Calculated properties

## monoclinic Y₆Bi₅Te (C2/m)
r2SCAN+rVV10 results
B0: 62 GPa